With r²SCAN, we obtain for CdO2Zn in P-4m2 a cadmium electric field gradient (V_zz) of -6.36 ×10²¹ V/m², a Cd-site field-gradient asymmetry parameter of 0.00, a zinc electric field gradient (V_zz) of 2.55 ×10²¹ V/m², a Zn-site field-gradient asymmetry parameter of 0.00, a Zn quadrupolar coupling magnitude of 7.53 MHz and a highest ν_NQR(Zn) of 2.26 MHz.

Calculations on La2GeTaN5 in Cmc21 with r²SCAN yield a germanium electric field gradient (V_zz) of 9.64 ×10²¹ V/m², a Ge-site field-gradient asymmetry parameter of 0.17, a Ge quadrupolar coupling magnitude of 45.7 MHz, a highest ν_NQR(Ge) of 7.60 MHz, a tantalum electric field gradient (V_zz) of 11.7 ×10²¹ V/m² and a Ta-site field-gradient asymmetry parameter of 0.75.

With r²SCAN, we obtain for Ba2Zn2As2O in C2/m a barium electric field gradient (V_zz) of -3.87 ×10²¹ V/m², a Ba-site field-gradient asymmetry parameter of 0.71, a Ba quadrupolar coupling magnitude of 22.1 MHz, a highest ν_NQR(Ba) of 11.9 MHz, a zinc electric field gradient (V_zz) of -2.68 ×10²¹ V/m² and a Zn-site field-gradient asymmetry parameter of 0.80.

With r²SCAN, we obtain for IrLa2Pd3Sn4 in P-4m2 a lanthanum electric field gradient (V_zz) of -2.36 ×10²¹ V/m², a La-site field-gradient asymmetry parameter of 0.63, a La quadrupolar coupling magnitude of 11.7 MHz and a highest ν_NQR(La) of 2.41 MHz.

Calculations on C8H7CdFO6 in P-1 with r²SCAN+rVV10 yield a cadmium electric field gradient (V_zz) of 6.76 ×10²¹ V/m², a Cd-site field-gradient asymmetry parameter of 0.81, a fluorine electric field gradient (V_zz) of 27.6 ×10²¹ V/m² and a F-site field-gradient asymmetry parameter of 0.18.

Calculations on Bi3Cl2KO4 in Cmcm with r²SCAN yield a potassium electric field gradient (V_zz) of 0.49 ×10²¹ V/m², a K-site field-gradient asymmetry parameter of 0.62, a K quadrupolar coupling magnitude of 0.710 MHz, a highest ν_NQR(K) of 0.377 MHz, an oxygen electric field gradient (V_zz) of -7.20 ×10²¹ V/m² and an O-site field-gradient asymmetry parameter of 0.29.

With r²SCAN, we obtain for F5FrK2Pd in P4/mbm a francium electric field gradient (V_zz) of -21.6 ×10²¹ V/m², a Fr-site field-gradient asymmetry parameter of 0.00, a potassium electric field gradient (V_zz) of -1.89 ×10²¹ V/m², a K-site field-gradient asymmetry parameter of 0.92, a K quadrupolar coupling magnitude of 2.75 MHz and a highest ν_NQR(K) of 1.56 MHz.

Calculations on BFeHKO9P2 in P2_1/c with r²SCAN+U yield a potassium electric field gradient (V_zz) of -1.19 ×10²¹ V/m², a K-site field-gradient asymmetry parameter of 0.60, a K quadrupolar coupling magnitude of 1.73 MHz, a highest ν_NQR(K) of 0.916 MHz, an iron electric field gradient (V_zz) of 2.36 ×10²¹ V/m² and a Fe-site field-gradient asymmetry parameter of 0.86.

Calculations on AgBa2HfS5 in Cmc2_1 with r²SCAN+rVV10 yield a silver electric field gradient (V_zz) of -8.17 ×10²¹ V/m², an Ag-site field-gradient asymmetry parameter of 0.40, a hafnium electric field gradient (V_zz) of -12.2 ×10²¹ V/m², a Hf-site field-gradient asymmetry parameter of 0.67, a Hf quadrupolar coupling magnitude of 997 MHz and a highest ν_NQR(Hf) of 203 MHz.

With r²SCAN+rVV10, we obtain for K3NaNp2Se6 in C2/m a sodium electric field gradient (V_zz) of 0.29 ×10²¹ V/m², a Na-site field-gradient asymmetry parameter of 0.28, a Na quadrupolar coupling magnitude of 0.717 MHz and a highest ν_NQR(Na) of 0.363 MHz.

Calculations on BaBiO2Cl in Cmcm with r²SCAN yield a chlorine electric field gradient (V_zz) of -0.58 ×10²¹ V/m², a Cl-site field-gradient asymmetry parameter of 0.67, a Cl quadrupolar coupling magnitude of 1.16 MHz and a highest ν_NQR(Cl) of 0.619 MHz.

Calculations on CaV4O8 in Cm with r²SCAN+U yield a calcium electric field gradient (V_zz) of -2.42 ×10²¹ V/m², a Ca-site field-gradient asymmetry parameter of 0.56, a Ca quadrupolar coupling magnitude of 2.39 MHz and a highest ν_NQR(Ca) of 0.494 MHz.

Calculations on Li3YbSb2 in P-3m1 with r²SCAN yield an antimony electric field gradient (V_zz) of 6.27 ×10²¹ V/m², a Sb-site field-gradient asymmetry parameter of 0.01, a Sb quadrupolar coupling magnitude of 82.3 MHz and a highest ν_NQR(Sb) of 24.7 MHz.

With r²SCAN, we obtain for Au2RhZn6 in C2/m a rhodium electric field gradient (V_zz) of -3.68 ×10²¹ V/m² and a Rh-site field-gradient asymmetry parameter of 0.14.

With r²SCAN, we obtain for LaRh3Sn2 in P6mm a tin electric field gradient (V_zz) of -17.9 ×10²¹ V/m² and a Sn-site field-gradient asymmetry parameter of 0.00.

With r²SCAN+rVV10, we obtain for C8H11Cl2NPtSe in P-1 a nitrogen electric field gradient (V_zz) of 2.82 ×10²¹ V/m², a N-site field-gradient asymmetry parameter of 0.94, a N quadrupolar coupling magnitude of 1.39 MHz, a highest ν_NQR(N) of 1.37 MHz, a selenium electric field gradient (V_zz) of -32.9 ×10²¹ V/m² and a Se-site field-gradient asymmetry parameter of 0.62.